DFT results

| crystal | space group | case | functional | work of adhesion to Zn(0001) by r2SCAN [J/m²] | wetting ratio with Zn(0001) by r2SCAN |
|---|---|---|---|---|---|
| NiCuAl | P3m1, #156 | partner: Zn(0001) | r²SCAN | 2.14 | 2.749 |